Formula & Symmetry & Theory & Result \\
\hline
monoclinic Ca5MgS6 & C2/m & r2SCAN & C11 120 GPa; C12 33.1 GPa; C13 38.1 GPa; C22 119 GPa; C23 37.8 GPa; C33 114 GPa \\
monoclinic Sc3Pt2Ga4 & C2/m & r2SCAN & C46 -4.4 GPa \\